r2SCAN run on triclinic AgCu₂F₈Ru (P1̄, no. 2) finished: hull distance = 51 meV atom⁻¹, E_coh per atom = 3.70 eV atom⁻¹, crystal density = 5.17 g/cm3
r2SCAN run on orthorhombic BaClO₃V (Pnma, no. 62) finished: optical dielectric constant = 3.81, ionic dielectric constant = 8.87, refr. index = 1.95, Δn = 0.281, below-bandgap Fresnel reflectance = 0.104, electronic polarizability = 11.8 Å³ per formula unit
r2SCAN+rVV10 run on KNaZrSe3 (C2/c) finished: electron band mass = 1.20 m0
r2SCAN shifted to the HSE06 gap run on K3InF6 (Pn-3) finished: long-wavelength index of refraction = 1.40, optical dielectric constant = 1.95, refractive index n (λ = 589 nm) = 1.40, Abbe number V_d = 92, absorption threshold for vertical transitions at α = 1 μm⁻¹ = 8.01 eV, calculated energy difference ΔE (absorption onset minus band gap) = 0.41 eV